| formula | symmetry | case | functional | remark | result |
|---|---|---|---|---|---|
| HfTiMnRu | F-43m | - | r²SCAN with spin–orbit coupling | - | orbital moment per Hf atom (M ∥ a) -0.018 Bohr magnetons; orbital moment per Ti atom (M ∥ a) -0.020 Bohr magnetons; orbital moment per Mn atom (M ∥ a) 0.011 Bohr magnetons; orbital moment per Ru atom (M ∥ a) 0.014 Bohr magnetons |
| Mg1 Mn2 Pd3 | P2/m | - | r2SCAN | - | formation energy from the elements -0.6 eV per atom |
| O3 Pb1 V1 | P4mm | - | r²SCAN+U and HSE06 | - | 11 component of the elastic stiffness tensor in Voigt notation 167 GPa; 12 component of the elastic stiffness tensor in Voigt notation 96.8 GPa; 13 component of the elastic stiffness tensor in Voigt notation 43.5 GPa; 33 component of the elastic stiffness tensor in Voigt notation 46.6 GPa; 44 component of the elastic stiffness tensor in Voigt notation 51.0 GPa; 66 component of the elastic stiffness tensor in Voigt notation 96.1 GPa |
| Ag2 Al1 Ga1 O4 | P-3m1 | - | r2SCAN | - | modulus of elasticity in shear 54.9 GPa; modulus of elasticity 148 GPa; Poisson's ratio 0.35; density ρ 6.80 g/cm^3; bulk modulus (K) 164 GPa; elastic anisotropy (universal index) 7.7 |
| Br2 Cl1 Cu1 K2 | Cmcm | - | r²SCAN+rVV10 | - | n-type DOS effective mass 0.45 m₀; NC (300 K) 7.7e+18 cm^-3; CB1–CB2 separation 1.52 eV; effective mass of holes 6.0 m₀; mh* (DOS) 6.2 m₀; hole effective density of states (Nv) at 300 K 3.9e+20 cm^-3 |
| Ba1 F1 Se2 Y1 | P4/mmm | biaxially strained by -3% in the (001) plane | BEEF-vdW | - | mean atomic volume 27 Å³/atom |
| Cu1 Ge1 Nb1 Si1 | P4/nmm | - | r2SCAN | - | electron occupation of the 4p subshell per germanium atom 3.0; normalized first moment of the occupied Ge 4p projected density of states about EF -4.07 eV; electron occupation of the 3p subshell per silicon atom 2.7; normalized first moment of the occupied Si 3p projected density of states about EF -4.39 eV |
| Ti2V2C3 | C2/m | -1.5% biaxial strain in the (001) plane | PET-MAD-S 1.6 (machine-learned potential) | - | total energy per atom referenced to zero strain 6.004 meV/atom; average in-plane stress (tensile positive) -6.303 GPa |
| Al5 Co4 V1 | P4/mmm | - | r2SCAN | The state that began with all its spins parallel has moments of quite other sizes and reversed spins on V and Co2, and lies 24 meV per spin above this order in r2SCAN, which is far less than spins in those directions do in the model. So its spins don't follow the model, and none of these values can be relied on | Néel transition temperature 762 K; T_MFA 1430 K; Curie-Weiss temperature θCW -1280 K; magnon bandwidth W 584 meV; slowest spin-wave velocity vsw 110 km s⁻¹ |
| La2SnO5 | Pnma | - | HSE06 | - | magnetic moment per atom 0.0 μ_B/atom |
| La2Rh4AuSb3 | P-4m2 | - | r2SCAN | - | mean imaginary part of the interband dielectric function from 800 to 2500 nm 32 |
| Al6 Cr1 Hf1 | P4/mmm | - | r2SCAN | - | Fermi-level density of states g(EF) in the presence of SOC 0.27 per eV per atom; spin-orbit-corrected cohesive energy E_coh 4.16 eV per atom |
| Ga6Al2NP7 | Pm | neutral Ga vacancy (site 2 of 6), 32-atom cell, from the pure elements | r2SCAN | doubtful | defect formation energy 4.8 eV |
| Rb4 Se1 Te1 | R-3m | biaxially strained by -3.6% in the (11-20) plane | GW (G₀W₀@r²SCAN) | - | calculated minimum direct band gap 3.493 eV |
| alpha-Hf2O(PO4)2 | C2/m | absolute temperature 600 K | r2SCAN | - | 100 × F_cubic/F_harmonic at classical thermal displacements 18; percentage share of four-phonon interactions in the scattering of heat-conducting phonons 25; percent of lattice heat conduction due to interband phonon tunneling 17 |
| B1 Co2 Fe1(0 1 0) surface | Pnma | thickness t = 16.3 Å | HSE06 | doubtful: it includes the strain energy of another functional's geometry | surface energy γ 2.3 J/m² |